DFT results

crystal	symmetry	method	result	expt.
ordered FeAs₀.₅P₀.₅	P2₁/m	r²SCAN	crystal density 7.15 g/cm^3; E_hull (compound itself excluded from the hull) 31 meV/atom; cohesive energy of the solid 4.15 eV per atom; electronic density of states at the Fermi level N(EF) 0.10 per eV per atom	-
Nb-Ni-Be compound Nb₂Ni₂₁Be₆	Fm3̄m	r²SCAN	crystal density 8.20 g/cm^3; E_hull (compound itself excluded from the hull) 104 meV/atom; cohesive energy of the solid 4.76 eV per atom; electronic density of states at the Fermi level N(EF) 0.53 per eV per atom	-
rubidium sodium copper sulfide (RbNa₂CuS₂)	I4/mmm	r²SCAN	crystal density 2.66 g/cm^3; cohesive energy of the solid 3.17 eV per atom	-
lead bromide (PbBr₂)	P321	r²SCAN	crystal density 6.65 g/cm^3; cohesive energy of the solid 2.85 eV per atom	PbBr2 (Pnma): density = 6.667 g/cm³, cohesive energy = 166.3 kcal/mol
Cd-In compound Cd₃In	Pm3̄m	r²SCAN	crystal density 8.25 g/cm^3; cohesive energy of the solid 1.37 eV per atom; electronic density of states at the Fermi level N(EF) 0.31 per eV per atom	-
La₄N₂S₃	Pnnm	r2SCAN+rVV10	crystal density 5.38 g/cm^3; E_hull (compound itself excluded from the hull) -43 meV/atom; cohesive energy of the solid 6.21 eV per atom	-
Li8Zn5Si3	R3m	r2SCAN+rVV10	crystal density 3.36 g/cm^3; cohesive energy of the solid 2.48 eV per atom; electronic density of states at the Fermi level N(EF) 0.262 per eV per atom	-
LuMgBC₂	Cm	r²SCAN	crystal density 6.01 g/cm^3; cohesive energy of the solid 5.73 eV per atom	-
cesium mercury selenide (Cs₂HgSe₂)	Pbam	r2SCAN+rVV10	crystal density 5.19 g/cm^3; E_hull (compound itself excluded from the hull) -37 meV/atom; cohesive energy of the solid 2.59 eV per atom	-
chalcopyrite CdGeAs₂	-	r²SCAN	crystal density 5.49 g/cm^3	density = 5.6 g/cm³ (chalcopyrite, 298 K, crystalline)
RbCdBrCl₂	Cmmm	r²SCAN	crystal density 3.90 g/cm^3; E_hull (compound itself excluded from the hull) 26 meV/atom; cohesive energy of the solid 2.79 eV per atom	-
thallium thorium uranium oxide (Tl₂ThUO₆)	Fm3̄m	r2SCAN+U	crystal density 9.45 g/cm^3; E_hull (compound itself excluded from the hull) 72 meV/atom	-